We ran PET-OMat-S (machine-learned potential) on hexagonal ZrNbCrC (P-6m2, #187) and found that its lowest optical phonon at the zone centre (negative if imaginary) is -66.23 cm⁻¹.
When monoclinic Y3AsOS2 (C2/m, #12) is calculated with MACE-MPA-0 (machine-learned potential), the lowest optical phonon at the zone centre (negative if imaginary) is 62.12 cm⁻¹.